## orthorhombic Y₇Ru₂Te₂ (001) (Imm2, no. 44), terminated by Te over 2 Y (out of Y₂Te) and 2 Y
r²SCAN results
workfunction: 3.34 eV

## orthorhombic CrNiB₃ (110) (Cmcm, no. 63), terminated by a half layer of Cr over a half layer of Cr and Ni
r²SCAN results
workfunction: 4.78 eV

## tetragonal Sc₅Ag₄In (001) (P4/mmm, no. 123), terminated by Sc over Ag, Sc, Ag, Sc and In
r²SCAN results
workfunction: 3.30 eV

## tetragonal AuZn₂Ga (110) (P4/mmm, no. 123), slab thickness = 7.4 Å
HSE results
remark: doubtful
workfunction: 4.43 eV

## Rh2InSn (I4/mmm), (100) surface, 6.5 Å film
rev-vdW-DF2 results
workfunction: 4.73 eV

## VNiP (Pnma), (001) surface, ending in V over P
r²SCAN results
workfunction: 4.14 eV

## tetragonal SmNi₂Sb₂ (100) (P4/nmm, no. 129), without spin polarization
r²SCAN+rVV10 results
workfunction: 4.22 eV

## double perovskite Ba₂LuIrO₆ (100), terminated by LuIrO₄ over O
r²SCAN results
workfunction: 4.16 eV

## Hf₂TiIrO₈, slab model of the (010) surface, approximately 10 Å in thickness, {110}-oriented with respect to the parent tetragonal axes
GGA-PBEsol results
workfunction: 5.55 eV

## hexagonal TiPdGe (11-20) (P-6m2, no. 187), slab thickness = 8.5 Å
r²SCAN+rVV10 results
workfunction: 4.47 eV

## orthorhombic Hf₂ZrPtAu₂Al₃ (011) (Amm2, no. 38), terminated by Zr over Au
r²SCAN results
workfunction: 3.49 eV

## orthorhombic W₃B (131) (Cmcm, no. 63)
r²SCAN results
workfunction: 4.52 eV

## orthorhombic TaIrSi (210) (Pnma, no. 62), terminated by Si over Ta
r²SCAN results
workfunction: 4.74 eV

## Sc4NbP5 (I4/mmm), (110) surface
r²SCAN results
workfunction: 4.04 eV

## tetragonal HoFe₂Ge₂ (103) (I4/mmm, no. 139), terminated by Fe over Ge
r²SCAN results
workfunction: 4.10 eV

## tetragonal ordered Mg₂.₅Zn₀.₅Cu₂ (101) (P4/mmm, no. 123), slab thickness = 9.2 Å
WC results
workfunction: 3.35 eV

## YCu4Al8 (I4/mmm), (101) surface, ending in Al over YCu2Al2
r²SCAN results
workfunction: 4.08 eV

## cubic Sr₆Mg₂₃ (111) (Fm-3m, no. 225), terminated by 3 Mg over 3 Sr
r²SCAN results
workfunction: 2.96 eV

## tetragonal Hf₃Ge₂ (001) (P4/mbm, no. 127), terminated by HfGe₂ over 2 Hf
r²SCAN results
workfunction: 4.41 eV

## FeCo3Pt (P21/m), (010) surface, 3.6 Å film
r²SCAN results
workfunction: 4.58 eV

## monoclinic ZrFe₅Si₃ (10-1) (P2₁/m, no. 11)
r²SCAN results
workfunction: 3.66 eV

## rhombohedral TiNbN₂ (10-14) (R-3m, no. 166)
r²SCAN results
workfunction: 2.87 eV

## hexagonal MnFe₆Ga (0001) (P-6m2, no. 187), terminated by Fe₃Ga over MnFe₃
r²SCAN results
workfunction: 4.81 eV

## rhombohedral SrGe₄ (10-14) (R-3m, no. 166)
r²SCAN results
workfunction: 3.95 eV

## beta-MoB (Cmcm), (150) surface
r²SCAN results
workfunction: 4.64 eV

## orthorhombic Cu₇Ag (013) (Pmmm, no. 47)
r²SCAN results
workfunction: 4.65 eV

## NiV2Se6 (C2/m), (40-3) surface, no spin
r²SCAN results
workfunction: 5.38 eV

## Pt3Ge2Si2 (C2/m), (001) surface, 10.0 Å film
r²SCAN results
workfunction: 4.64 eV

## ScFe6Ga6 (Immm), (011) surface, ending in half a plane of Fe over Ga
r²SCAN results
workfunction: 4.22 eV

## orthorhombic diniobium carbide (Nb₂C) (Pnma, no. 62), (301) surface
r²SCAN results
workfunction: 4.22 eV

## cubic Ti₄MnSe₈ (001) (F-43m, no. 216), slab thickness = 5.2 Å
r²SCAN results
workfunction: 4.86 eV

## rhombohedral Fe₃SnGe (0001) (R-3m, no. 166), terminated by 2 Sn over Fe₃Ge
r²SCAN results
workfunction: 4.45 eV